Q: What does GGA-PBE give for HfO8SiSn2 (Cmm2, no. 35)?
A: The volume of the conventional unit cell (24 atoms) is 275.0 Å³.

Q: What does r²SCAN give for AlH4Na (I41/a, no. 88)?
A: The cell volume (24 atoms) is 271.4 Å³.